| Compound | Space group | Method | Result |
|---|---|---|---|
| C$_{12}$H$_{13}$CuN$_{3}$O$_{8}$ | P$\bar{1}$ | r2SCAN+rVV10 | electron effective mass along the a axis 19 m_0 |
| PuRbSe$_{3}$Zn | Cmcm | r2SCAN+rVV10 | electron mass parallel to the c-axis 1.9 m_0; electron effective mass along the a axis 5.5 m_0 |
| Ba$_{2}$Cr$_{3}$O$_{7}$Y | Pmmm | r2SCAN+U | electron effective mass along the a axis 0.60 m_0; m$_{e}$*[010] 2.7 m_0; electron mass parallel to the c-axis 39 m_0 |
| MgTe2 | Pnnm | r2SCAN+rVV10 | m$_{e}$*[010] 0.33 m_0; electron mass parallel to the c-axis 0.43 m_0; electron effective mass along the a axis 0.72 m_0 |
| As$_{2}$NaPb$_{2}$Rb | P3m1 | r2SCAN+rVV10 | electron mass m* in the basal (ab) plane 0.23 m_0; electron mass parallel to the c-axis 0.47 m_0 |
| Ba$_{2}$CeMnS$_{5}$ | Cmc2$_{1}$ | r2SCAN+rVV10 | electron effective mass along the a axis 9.9 m_0 |
| AmCl$_{6}$Cu | C2/m | r2SCAN+rVV10 | electron effective mass along [10$\bar{1}$] 0.87 m_0; electron effective mass along [101] 3.2 m_0; m$_{e}$*[010] 15 m_0 |
| AlCoFeS$_{4}$ | P4$_{1}$22 | r2SCAN | electron mass m* in the basal (ab) plane 4.0 m_0; electron mass parallel to the c-axis 9.8 m_0 |
| C$_{12}$H$_{11}$BrO$_{4}$ | P$\bar{1}$ | r2SCAN+rVV10 | electron effective mass m$_{e}$* at 6° from a 1.5 m_0; effective mass m$_{n}$* for electrons 16° away from the c axis 5.9 m_0; effective electron mass at 13° to the b* axis 10 m_0 |
| Al$_{2}$La$_{6}$Se$_{14}$Si | P3 | r2SCAN+rVV10 | electron mass m* in the basal (ab) plane 0.87 m_0; electron mass parallel to the c-axis 0.90 m_0 |
| Ba4(CN2)N2 | Pnma | r2SCAN | m$_{e}$*[010] 0.65 m_0; electron effective mass along the a axis 1.1 m_0; electron mass parallel to the c-axis 1.2 m_0 |
| Zn2NF | Pna21 | r2SCAN | electron effective mass along the a axis 0.38 m_0; m$_{e}$*[010] 0.38 m_0; electron mass parallel to the c-axis 0.39 m_0 |
| C5H10Ag2N4S2 | P2/c | r2SCAN+rVV10 | electron effective mass at 28° from [101] 1.3 m_0; electron effective mass at 17° from [10$\bar{1}$] 1.9 m_0; m$_{e}$*[010] 4.0 m_0 |
| ordered Sn$_{0.8}$Ge$_{0.2}$Te | I4 | r2SCAN+rVV10 | electron mass m* in the basal (ab) plane 0.15 m_0; electron mass parallel to the c-axis 0.45 m_0 |
| Ni(IO$_{3}$)$_{2}$·4H$_{2}$O | P2$_{1}$/c | r2SCAN+rVV10 | electron effective mass m$_{e}$* at 15° from a 2.2 m_0; m$_{e}$*[010] 3.2 m_0; effective electron mass at 15° to the ab-plane normal 9.0 m_0 |
| Cl$_{6}$HoRbTl$_{2}$ | R3 | r2SCAN+rVV10 | electron mass m* in the basal (ab) plane 1.5 m_0; electron mass parallel to the c-axis 0.75 m_0 |
| F$_{2}$O$_{2}$Pd | P$\bar{1}$ | r2SCAN+rVV10 | effective electron mass at 16° to the b* axis 1.8 m_0; electron effective mass at 16° from [1$\bar{1}$$\bar{1}$] 3.0 m_0; electron effective mass m$_{e}$* at 24° from a 4.6 m_0 |
| 6H-Ba$_{3}$O$_{9}$Ru$_{2}$Sm | - | r2SCAN | electron mass m* in the basal (ab) plane 2.2 m_0; electron mass parallel to the c-axis 1.3 m_0 |
| CsMo3O8 | P-3m1 | r2SCAN+U | electron mass m* in the basal (ab) plane 1.8 m_0; electron mass parallel to the c-axis 24 m_0 |
| SrHf7O15 | P1 | r2SCAN | electron effective mass m$_{e}$* at 14° from a 4.3 m_0; electron effective mass at 14° from [1$\bar{1}$$\bar{1}$] 7.2 m_0; electron effective mass at 21° from [01$\bar{1}$] 7.4 m_0 |
| C26H28O2S4 | P-1 | r2SCAN+rVV10 | electron effective mass m$_{e}$* (5° off the b-axis) 0.48 m_0; electron effective mass along the a axis 3.1 m_0 |
| As$_{4}$Be$_{2}$GeSn | I$\bar{4}$ | r2SCAN | electron mass m* in the basal (ab) plane 0.28 m_0; electron mass parallel to the c-axis 0.88 m_0 |
| C-type O$_{9}$P$_{3}$V | Cc | r2SCAN+U | electron effective mass m* along a direction tilted 20° from the reciprocal axis a* 15 m_0; effective mass m$_{n}$* for electrons 20° away from the c axis 23 m_0 |
| La$_{2}$Na$_{3}$PuTe$_{6}$ | C2/m | r2SCAN+rVV10 | m$_{e}$*[010] 8.7 m_0 |